Calculated properties

[r2SCAN] tetragonal Ga4GeSb2Te (#82): calculated band gap = 0.55 eV
[GLLB-SC] tetragonal perovskite KNbO3, +1% biaxial strain in the (110) plane: calculated band gap = 3.74 eV